[r2SCAN] tI-Na2ZnSn5: formation energy per atom = -0.13 eV/atom
[r²SCAN+U+rVV10] KVWCl6 in P-6: formation energy per atom = -1.49 eV/atom
[r2SCAN] Li4Pt5O12 in P2/m: formation energy per atom = -1.06 eV/atom
[r2SCAN] GdOsH6 in R3m: formation energy per atom = -0.25 eV/atom
[PBEsol] LiRuAl2 in Fm-3m: formation energy per atom = -0.47 eV/atom
[r2SCAN] PtCrO4 in P2/m: formation energy per atom = -1.38 eV/atom
[r²SCAN+rVV10] RbAlAs2 in Fmmm: formation energy per atom = -0.39 eV/atom
[r2SCAN] Ti3AlC4 in Immm: formation energy per atom = -0.48 eV/atom
[r2SCAN] CsLiBr2 in P4/nmm: formation energy per atom = -1.89 eV/atom
[PBE] Sr5Sb3Cl in P6_3/mcm: formation energy per atom = -1.35 eV/atom
[r2SCAN] Ba2BiRhO6 in Fm-3m: formation energy per atom = -1.86 eV/atom
[PET-OMAD-S (machine-learned potential)] Rb3NaBr4 in Pm-3m: formation energy per atom = -1.75 eV/atom
[PBE] Li3MnO4 (lithium hypomanganate) in Pmn2_1: formation energy per atom = -1.93 eV/atom
[r²SCAN+rVV10] RbBr5 in I4/mmm: formation energy per atom = -0.64 eV/atom
[MACE-MPA-0 (machine-learned potential)] DyAlO3 (dysprosium orthoaluminate) in R-3c: formation energy per atom = -3.47 eV/atom; vs experiment: DyAlO3 (perovskite, Pnma): formation enthalpy = -1794.6 kJ/mol (298 K)
[r2SCAN] LaRhAs in P63/mmc: formation energy per atom = -1.26 eV/atom